First-principles data

r2SCAN+rVV10 predicts that C12H17NO3 (P-1, triclinic) has a carbon 2p occupation number per atom of 2.8, a C 2p-band center vs. VBM (occupied states) of -4.87 eV, a hydrogen 1s occupation number per atom of 0.7, a H 1s-band center vs. VBM (occupied states) of -5.25 eV, an oxygen 2p occupation number per atom of 4.5 and an O 2p-band center vs. VBM (occupied states) of -4.50 eV.

DFT (r2SCAN) gives B8NbRu4Zr3 (Pm, monoclinic) a magnetic moment per atom of 0.00 μB per atom.

r2SCAN+rVV10 with HSE06 band edges predicts that the CaZn2P2(0001)/zinc tungstate (010) interface has a band offset VBM(CaZn2P2) − VBM(ZnWO4) of 3.69 eV and a band offset CBM(CaZn2P2) − CBM(ZnWO4) of 0.83 eV.

DFT (r2SCAN) predicts that Cu3SbSe3 (Pnma) has a vibrational free energy at 50 K of 22 meV per atom, a vibrational free energy at 100 K of 15 meV per atom, a vibrational free energy at 200 K of -12 meV per atom, a vibrational free energy at 298 K of -50 meV per atom, a vibrational free energy at 600 K of -212 meV per atom and a vibrational free energy at 1000 K of -486 meV per atom.

r2SCAN+U+rVV10 predicts that Mn3O12Se4 (P21/c, monoclinic) has a volume of 13.3 Å³/atom.

DFT (r2SCAN) predicts that AuClO2Sr2 (R-3m, rhombohedral) has a ΔE_hull of 0.0 meV per atom, a cohesive energy of the solid of 4.65 eV/atom, a mass per unit volume of 5.49 g/cm³ and a formation energy with SOC of -2.317 eV/atom.

r2SCAN+rVV10 shifted to the HSE06 gap gives Cl8Cs3Hg2K (P-3m1, trigonal) a static refractive index n(0) of 1.68, a high-frequency dielectric constant of 2.82, an optical constant n at 589 nm of 1.71, a long-wavelength Δn of 0.078, a refractive-index anisotropy at 589 nm of 0.085 and an Abbe no. of 31.

HSE06+BSE predicts that CaO7V2Zn (C2, monoclinic) has an Eb^exc of the direct-exciton ground state of 1.422 eV, an optical gap (lowest bright exciton) of 3.602 eV and a refractive index at 589 nm including excitonic effects of 2.121.